| Crystal | Space group | System | Method | Remark | Result |
|---|---|---|---|---|---|
| Li8Zn4Al2VSbS16 | P2 | - | r2SCAN+rVV10 | - | mean atomic volume 20.1 Å³/atom |
| Bi3InSn2Se8 | C2/m | V_Sn center | DFT-HSE06 | further charges may be stable | (2+/2-) CTL above the VBM 0.32 eV; (2+/2-) CTL below the CBM 0.33 eV |
| indium gallium zinc oxide | P2/m | nearest-neighbor Ga_Zn–W_In pair, compositionally ordered alloy | DFT-HSE06 | - | total magnetic moment in charge state +3 1 μ_B; total magnetic moment in charge state +2 2 μ_B |
| Sr2Cu(BO3)2 | P21/c | - | DFT-r2SCAN | - | vibrational Helmholtz energy A_vib at 50 K 87 meV atom⁻¹; vibrational Helmholtz energy A_vib at 100 K 85 meV atom⁻¹; vibrational Helmholtz energy A_vib at 200 K 76 meV atom⁻¹; vibrational Helmholtz energy A_vib at 298 K 59 meV atom⁻¹; vibrational Helmholtz energy A_vib at 600 K -23 meV atom⁻¹; vibrational Helmholtz energy A_vib at 1000 K -183 meV atom⁻¹ |
| InHfS2 | R-3m | - | DFT-r2SCAN | - | (ρλ)_max (worst transport axis) 78.2 ×10⁻¹⁶ Ω m² |
| P2Te2O9 | Cc | C_O center, 4a site at x = 0.07, y = 0.09, z = 0.17, growth conditions giving the lowest defect formation energy | r2SCAN with HSE06 band edges | further charges may be stable | midgap formation energy 5.75 eV |
| InSn7 | I-42m | - | DFT-r2SCAN | - | ΔH_f 0.10 eV per atom |
| KCdVCl6 | Cc | - | r2SCAN+U+rVV10 | - | Bader partial charge averaged over K sites 0.88 e; Bader partial charge averaged over Cd sites 1.23 e; Bader partial charge averaged over V sites 1.80 e; Bader partial charge averaged over Cl sites -0.65 e |